Formula	Space group	Case	Method	Remark	Result
Rb2AgNbSe4	Fddd	-	optB88-vdW	-	calculated band gap 1.82 eV
Ti5Si3	P6_3/mcm, #193	La in dilute solid solution	DFT (r2SCAN)	it replaces Ti; with a chemical potential of -0.71 eV for the replaced atom	heat of solution from its element 1.77 eV
Sn2SrCs2Se4	C2/m, #12	-	hybrid DFT (HSE06)	-	volume 35.9 Å³/atom
CaGeTe2	R-3m, #166	-	DFT (LDA)	-	bulk modulus 50 GPa